{"formula": "Cu2InGaSe4", "sg": "I-4", "case": "electrons", "xc": "r²SCAN + spin-orbit coupling", "remark": "The undoped crystal's own electrons and holes change the coefficient by 10 μV/K or more up to 10¹⁸ per cm³ at 600 K and up to 10¹⁹ at 900 K, and the second set's often at heavier doping and lower temperature too. Those values hang on the gap, and on giving electrons and holes the same relaxation time. r2SCAN usually makes a gap too narrow. HSE06 gives these bands a gap of 1.03 eV", "peak thermoelectric power factor per relaxation time at room temperature [×10¹⁰ W/(m K² s)]": 0.82, "peak thermoelectric power factor per relaxation time at 600 K [×10¹⁰ W/(m K² s)]": 2.4, "peak thermoelectric power factor per relaxation time at 900 K [×10¹⁰ W/(m K² s)]": 4.6}
{"formula": "ordered SnTe0.75Se0.25", "sg": "Cmmm", "case": "p-type carriers", "xc": "r²SCAN + spin-orbit coupling", "remark": "The undoped crystal's own electrons and holes change the coefficient by 10 μV/K or more up to 10¹⁹ per cm³ at 300 K, up to 10¹⁹ at 600 K and up to 10²⁰ at 900 K, and the second set's often at heavier doping and lower temperature too. Those values, of which some even have their sign reversed, hang on the overlap, and on giving electrons and holes the same relaxation time. r2SCAN can close a real gap. HSE06 gives these bands no gap", "peak relaxation-time-normalized power factor at 600 K with S at least 100 μV K⁻¹ in absolute value [×10¹⁰ W/(m K² s)]": 73}
{"formula": "Ba2TiO4", "sg": "I4/mmm", "case": "holes", "xc": "HSE06 + spin-orbit coupling", "peak thermoelectric power factor per relaxation time at room temperature [×10¹⁰ W/(m K² s)]": 19, "peak thermoelectric power factor per relaxation time at 600 K [×10¹⁰ W/(m K² s)]": 44, "peak thermoelectric power factor per relaxation time at 900 K [×10¹⁰ W/(m K² s)]": 57}
{"formula": "CdHg2Te2S", "sg": "Cmc2_1", "case": "electron carriers", "xc": "r²SCAN + spin-orbit coupling", "remark": "The undoped crystal's own electrons and holes change the coefficient by 10 μV/K or more up to 10¹⁸ per cm³ at 600 K and up to 10¹⁹ at 900 K, and the second set's often at heavier doping and lower temperature too. Those values hang on the gap, and on giving electrons and holes the same relaxation time. r2SCAN usually makes a gap too narrow. HSE06 gives these bands a gap of 0.47 eV", "peak thermoelectric power factor per relaxation time at room temperature [×10¹⁰ W/(m K² s)]": 0.50, "peak thermoelectric power factor per relaxation time at 600 K [×10¹⁰ W/(m K² s)]": 1.8, "peak thermoelectric power factor per relaxation time at 900 K [×10¹⁰ W/(m K² s)]": 3.7}
{"formula": "Ba4SeS3", "sg": "Cmmm", "case": "electrons", "xc": "r²SCAN + spin-orbit coupling", "peak thermoelectric power factor per relaxation time at room temperature [×10¹⁰ W/(m K² s)]": 11, "peak thermoelectric power factor per relaxation time at 600 K [×10¹⁰ W/(m K² s)]": 29, "peak thermoelectric power factor per relaxation time at 900 K [×10¹⁰ W/(m K² s)]": 53}
{"formula": "LiSrSbS3", "sg": "P21/c", "case": "holes", "xc": "HSE06 + spin-orbit coupling", "peak relaxation-time-normalized power factor at room temperature with S at least 100 μV K⁻¹ in absolute value [×10¹⁰ W/(m K² s)]": 6.2}
{"formula": "ordered GeTe0.25Se0.75", "sg": "R3m", "case": "p-type carriers", "xc": "HSE06 + spin-orbit coupling", "peak relaxation-time-normalized power factor at room temperature with S at least 100 μV K⁻¹ in absolute value [×10¹⁰ W/(m K² s)]": 4.6, "peak relaxation-time-normalized power factor at 600 K with S at least 100 μV K⁻¹ in absolute value [×10¹⁰ W/(m K² s)]": 31}
{"formula": "CoO2H", "sg": "R-3m", "case": "holes", "xc": "r²SCAN+U + spin-orbit coupling", "peak thermoelectric power factor per relaxation time at room temperature [×10¹⁰ W/(m K² s)]": 24, "peak thermoelectric power factor per relaxation time at 600 K [×10¹⁰ W/(m K² s)]": 45, "peak thermoelectric power factor per relaxation time at 900 K [×10¹⁰ W/(m K² s)]": 62}
{"formula": "Sr6CaSnB6O18", "sg": "R-3", "case": "p-type carriers", "xc": "HSE06 + spin-orbit coupling", "remark": "The holes are so heavy that they may hop rather than move in bands, which the calculation assumes", "peak thermoelectric power factor per relaxation time at room temperature [×10¹⁰ W/(m K² s)]": 5.0, "peak thermoelectric power factor per relaxation time at 600 K [×10¹⁰ W/(m K² s)]": 5.8, "peak thermoelectric power factor per relaxation time at 900 K [×10¹⁰ W/(m K² s)]": 5.5}
{"formula": "TaAg3S4", "sg": "P-43m", "case": "electron carriers", "xc": "HSE06 + spin-orbit coupling", "peak thermoelectric power factor per relaxation time at room temperature [×10¹⁰ W/(m K² s)]": 12, "peak thermoelectric power factor per relaxation time at 600 K [×10¹⁰ W/(m K² s)]": 21, "peak thermoelectric power factor per relaxation time at 900 K [×10¹⁰ W/(m K² s)]": 24}
{"formula": "elpasolite AlLiK2F6", "case": "electron carriers", "xc": "r²SCAN + spin-orbit coupling", "peak thermoelectric power factor per relaxation time at room temperature [×10¹⁰ W/(m K² s)]": 3.1, "peak thermoelectric power factor per relaxation time at 600 K [×10¹⁰ W/(m K² s)]": 8.8, "peak thermoelectric power factor per relaxation time at 900 K [×10¹⁰ W/(m K² s)]": 16}
{"formula": "Ca4SiN4", "sg": "P2_1/c", "case": "electron carriers", "xc": "HSE06 + spin-orbit coupling", "peak thermoelectric power factor per relaxation time at room temperature [×10¹⁰ W/(m K² s)]": 2.8, "peak thermoelectric power factor per relaxation time at 600 K [×10¹⁰ W/(m K² s)]": 7.4, "peak thermoelectric power factor per relaxation time at 900 K [×10¹⁰ W/(m K² s)]": 12}
{"formula": "BeZn3S4", "sg": "I-42m", "case": "p-type carriers", "xc": "HSE06 + spin-orbit coupling", "peak thermoelectric power factor per relaxation time at room temperature [×10¹⁰ W/(m K² s)]": 17, "peak thermoelectric power factor per relaxation time at 600 K [×10¹⁰ W/(m K² s)]": 49, "peak thermoelectric power factor per relaxation time at 900 K [×10¹⁰ W/(m K² s)]": 86}
{"formula": "MgSb2Se4", "sg": "C2/m", "case": "electron carriers", "xc": "HSE06 + spin-orbit coupling", "peak relaxation-time-normalized power factor at room temperature with S at least 100 μV K⁻¹ in absolute value [×10¹⁰ W/(m K² s)]": 2.9, "peak relaxation-time-normalized power factor at 600 K with S at least 100 μV K⁻¹ in absolute value [×10¹⁰ W/(m K² s)]": 13}
{"formula": "C4H6N11NaO2", "sg": "C2/c", "case": "p-type carriers", "xc": "r²SCAN + spin-orbit coupling", "peak thermoelectric power factor per relaxation time at room temperature [×10¹⁰ W/(m K² s)]": 5.6, "peak thermoelectric power factor per relaxation time at 600 K [×10¹⁰ W/(m K² s)]": 8.9, "peak thermoelectric power factor per relaxation time at 900 K [×10¹⁰ W/(m K² s)]": 10}
{"formula": "CsBrF6", "sg": "R-3", "case": "p-type carriers", "xc": "HSE06 + spin-orbit coupling", "remark": "The holes are so heavy that they may hop rather than move in bands, which the calculation assumes", "peak thermoelectric power factor per relaxation time at room temperature [×10¹⁰ W/(m K² s)]": 9.2, "peak thermoelectric power factor per relaxation time at 600 K [×10¹⁰ W/(m K² s)]": 7.2, "peak thermoelectric power factor per relaxation time at 900 K [×10¹⁰ W/(m K² s)]": 5.5}